Calculated properties

orthorhombic zinc titanium oxide (ZnTi2O4) [Cmcm, #63] | SevenNet-0 (machine-learned potential) | conventional cell volume 283.7 Å³ | number of formula units Z 4
zinc selenide | PET-OMat-S (machine-learned potential) | unit cell volume (Z = 4) 189.1 Å³ | volume per atom 23.63 Å³